[r²SCAN with HSE06 band edges] SrSiN2 (P21/c), Sr vacancy: number of unpaired electrons (q = -1) = 1, number of unpaired electrons (q = -2) = 0.00
[HSE06+BSE] BaAg₂C₂O₆ (#147), keeping the PbAg₂C₂O₆ lattice: E_B of the lowest-lying direct exciton = 1.140 eV, E_opt (first bright exciton) = 3.686 eV, index of refraction at 589 nm (excitons included) = 1.862
[PBEsol] SrLi (#123) (remark: doubtful: the cell and its end members may not have kept one structure): mixing energy relative to Sr and Li in the Fm3̄m structure = 22.74 meV per atom
[r2SCAN] Mn3Al (I4/mmm): highest magnetic moment on any atom = 3.61 μ_B, μ_0M = 0.44 T, magnitude of the spin polarization at the Fermi level = 79 %
[r2SCAN] ZnZrTe2 (Amm2): plasma frequency = 1.50 eV, v_F,rms = 4.08 ×10⁵ m/s, ρ·λ = 94.4 ×10⁻¹⁶ Ω m², minimum plasma energy ħω_p = 1.25 eV, maximum plasma frequency = 1.80 eV, resistivity–mean free path product along the best axis = 80.5 ×10⁻¹⁶ Ω m²
[r²SCAN+rVV10] Ba₂YTaS₆ (#166): splitting of the top two valence bands = 0.05 eV
[PBEsol] Nb15Rh (Pm-3m), Zr substituting for Nb (site 4 of 4), 1 in 30: substitutional energy = 0.3 eV
[r²SCAN+U] Cu₂Cl₃ (#9): magnetic moment = 0.2 μB/atom
[r2SCAN] KSr₂PuO₅ (#71): hole eff. mass (a direction) = 1.4 m₀, effective hole mass along the crystallographic c axis = 10 m₀, b-axis hole mass m_h,b = 35 m₀
[r2SCAN] SrRuIrSi₂ (#119): Ir–Si nearest-neighbor distance = 2.38 Å, Ru–Si nearest-neighbor distance = 2.38 Å, Sr–Si nearest-neighbor distance = 3.30 Å
[rev-vdW-DF2] N (#71) (remark: doubtful: two programs disagree under rev-vdW-DF2): mean atomic volume = 22 Å^3/atom
[r²SCAN+rVV10 with HSE06 band edges] C2/m Gd3BiO3(100) on Amm2 BaTiO3(100) (remark: 4f levels left out): barrier height for holes going from Gd₃BiO₃ to BaTiO₃ = 4.16 eV, barrier height for electrons going from BaTiO₃ to Gd₃BiO₃ = 1.27 eV
[r²SCAN+rVV10] cubic ZnSe₂(110) with a hexagonal ZrB₂(101̄1) overlayer: shortest interatomic distance across the interface = 2.01 Å, dipole potential step across the interface = -0.84 eV
[vdW-DF3-opt1] BeZn₄Se₂Te₃ (#8): ΔE_f = -0.5 eV per atom
[r²SCAN with HSE06 band edges] PtSi3P2 (P1), Si vacancy, site 1a at 0.2 0.74 0.84, in the growth that favours it most (remark: further charges may be stable): E_form (E_F at midgap) = 2.73 eV
[r2SCAN] MgFe2Rh3 (P4/mmm): magnetic moment = 1.5 μB/atom
[HSE06] romarchite (SnO), O monovacancy next to Na on the Sn site (remark: shallow levels aren't counted): equilibrium charge state over the whole gap = 1 e
[r²SCAN+rVV10] Cs4CuAuAs2 (C2/m): electron effective mass = 0.41 m₀
[r²SCAN+U] Ba₂CrO₄ (#14): bulk modulus B_0 = 66 GPa
[r2SCAN] HfZrBiAs (#186): wavelength of the reflectance dip = 670 nm, R at the reflectance dip = 44 %
[r2SCAN] Ca₂Ag₄Ga₅ (#71): ε_2^inter(3 eV) = 10, ε_2^inter(5 eV) = 4.8
[r²SCAN+rVV10 shifted to the HSE06 gap] CuSe₂O₅ (#15): direct absorption onset at α = 1 μm⁻¹ = 3.73 eV, theoretical absorption edge offset above E_g = 0.05 eV, direct absorption onset at α = 10 μm⁻¹ = 3.82 eV, α at 589 nm (direct transitions only) = 0.00 per μm, ideal PCE at 0.5 μm absorber thickness (direct transitions only) = 0.5 %
[HISS] GaAl₃P₃Sb (#8): electron effective mass = 0.22 m₀
[r²SCAN with spin–orbit coupling] Mn₂Pd₃Ag (#123): silver orbital moment m_orb for S ∥ c = 0.003 μ_B, m_orb(Ag) for M ∥ a = 0.004 μ_B
[r²SCAN+rVV10] (201) orthorhombic Sb₂Se₃ surface (#62), outermost layer Se, subsurface Sb: occupied surface-state level above the bulk VBM = 0.12 eV, offset of the empty surface band minimum below the bulk CBM = 0.14 eV, mean tensile surface stress (τ_11 + τ_22)/2 = 0.1 N/m
[r2SCAN] MgCoIrGa (#216): mean atomic volume = 14 Å^3/atom
[r²SCAN shifted to the HSE06 gap] Cs₄Hg₂PbSn (#38): theoretical absorption edge offset above E_g = 0.05 eV, direct absorption onset at α = 10 μm⁻¹ = 1.46 eV, α at 589 nm (direct transitions only) = 66 per μm, ideal PCE at 0.5 μm absorber thickness (direct transitions only) = 22.8 %
[r2SCAN] Au₁₀Ga₂Al₃₃N₃₅ (#156): minimum plasma frequency over polarization directions = 0.00 eV, middle principal plasma frequency normalised by the highest = 1, planar-surface α_s = 61 %, visible light transmittance of a film 200 nm thick = 10 %, −Re(ε)/Im(ε) at a wavelength of 555 nm = 0.00, optical reflectivity at a wavelength of 555 nm = 9 %
[r²SCAN and r²SCAN+rVV10] YAgTe₂ (#113) (remark: signs depend on the cell's orientation): electronic contribution to the electro-optic coefficient r41 = 0.04 pm/V, electronic contribution to the electro-optic coefficient r63 = 0.03 pm/V
[r2SCAN] Ba₂CuO₃ (#71), single Ba ↔ Cu site swap, charge: 0 (remark: ends as another defect, in which an exchanged atom lies far from the site that it was given): energy cost of swapping two nearby atoms = 3.32 eV
[r²SCAN with HSE06 band edges] Zn₂SnSiAs₄ (#82), Al on the Sn site, growth conditions giving the lowest defect formation energy: E_form (E_F at midgap) = -0.16 eV
[r2SCAN] Ba3Ni2P4 (C2/m): mean Ba Bader volume = 27.2 Å^3, mean Ni Bader volume = 14.9 Å^3, mean P Bader volume = 26.0 Å^3